First-principles data

r²SCAN gives Ag2CdSnTe4 (space group I-42m) an electronic permittivity by r2SCAN of 12.16.

r²SCAN gives Ag2InGaS4 (space group I-4) an electronic permittivity by r2SCAN of 6.39.

r²SCAN gives ScGaO3 (space group P63cm) an electronic permittivity by r2SCAN of 4.17.

r²SCAN predicts that TiSnO4 (space group I41md) has an electronic permittivity by r2SCAN of 5.36.

r²SCAN predicts that Si3O6Br (space group C2/m) has an electronic permittivity by r2SCAN of 2.15.

r²SCAN gives BiInHf2O8 (space group P2) an electronic permittivity by r2SCAN of 4.96.

r²SCAN gives AgTiO2F perovskite an electronic permittivity by r2SCAN of 6.40.

r²SCAN gives In2Sn3S7 (space group P21/m) an electronic permittivity by r2SCAN of 10.08.

r²SCAN predicts that GeSiAs2 (space group R3m) has an electronic permittivity by r2SCAN of 10.24.